DFT results

r²SCAN, from the optical spectrum gives SrCaPt (space group No. 62) a Drude plasma frequency of 2.50 eV.
r²SCAN, from the optical spectrum gives cubic SrNbO3 a Drude plasma frequency of 4.81 eV.
r²SCAN+rVV10, from the optical spectrum gives ThSnAs (space group No. 129) a Drude plasma frequency of 5.00 eV.
r²SCAN, from the optical spectrum predicts that Pd2SnTe6 (space group P-3m1) has a Drude plasma frequency of 3.86 eV.
r²SCAN, from the optical spectrum predicts that CaPtSi3 (space group No. 107) has a Drude plasma frequency of 4.82 eV.
r²SCAN, from the optical spectrum gives As3P (space group No. 160) a Drude plasma frequency of 2.42 eV.
r²SCAN+rVV10, from the optical spectrum predicts that Ba3Ca2Au2Te2 (space group No. 166) has a Drude plasma frequency of 1.51 eV.
r²SCAN, from the optical spectrum gives ThAu2Al2 (space group No. 139) a Drude plasma frequency of 5.05 eV.
r²SCAN, from the optical spectrum predicts that BaAg2As2 (space group No. 139) has a Drude plasma frequency of 2.50 eV.
r²SCAN, from the optical spectrum gives Hf3Rh5 (space group Pbam) a Drude plasma frequency of 3.04 eV.
PBE, from the optical spectrum predicts that ordered Ba0.5Sr0.5Cd (space group No. 225) (wavelength: 633, thickness: 10) has a Drude plasma frequency of 3.89 eV.
PBEsol, from the optical spectrum predicts that KNi2In9 (space group No. 191) (wavelength: 633, thickness: 10) has a Drude plasma frequency of 3.98 eV.
r²SCAN+rVV10, from the optical spectrum predicts that KMo3Se3 (space group No. 176) (wavelength: 633, thickness: 10) has a Drude plasma frequency of 1.76 eV.
r²SCAN, from the optical spectrum predicts that CaHg2 (space group No. 191) has a Drude plasma frequency of 5.24 eV.
r²SCAN, from the optical spectrum predicts that Ta3N4 (space group Pm-3m) has a Drude plasma frequency of 7.78 eV.
r²SCAN, from the optical spectrum gives Mg2Cu (space group No. 62) (wavelength: 633, thickness: 10) a Drude plasma frequency of 7.20 eV.
r²SCAN, from the optical spectrum gives Hg2AuNbF6 (space group No. 149) a Drude plasma frequency of 5.25 eV.
r²SCAN, from the optical spectrum predicts that Li2Sb (space group No. 216) has a Drude plasma frequency of 5.44 eV.
r²SCAN, from the optical spectrum predicts that Nb3Ga2 (space group P4/mbm) has a Drude plasma frequency of 3.71 eV.
r²SCAN+rVV10, from the optical spectrum gives Li3Cu4Se4 (space group No. 12) a Drude plasma frequency of 2.15 eV.
r²SCAN, from the optical spectrum gives Li2MgPb3 (space group No. 65) a Drude plasma frequency of 8.50 eV.
r²SCAN, from the optical spectrum predicts that Cs2RbCl2 (space group R-3m) has a Drude plasma frequency of 1.68 eV.
r²SCAN+rVV10, from the optical spectrum predicts that K2Cd3BH4 (space group No. 143) has a Drude plasma frequency of 4.29 eV.
r²SCAN, from the optical spectrum predicts that Mg2Pd (space group No. 62) has a Drude plasma frequency of 6.46 eV.